Calculated properties

compound & symmetry & theory & magnetic moment per formula unit [μB] \\
\hline
F$_7$GaMn$_2$Na$_6$O$_3$ & P3m1 & r2SCAN+U & 0.00 \\
Cd2Be3Se4S & P1 & r2SCAN+rVV10 & 0.00 \\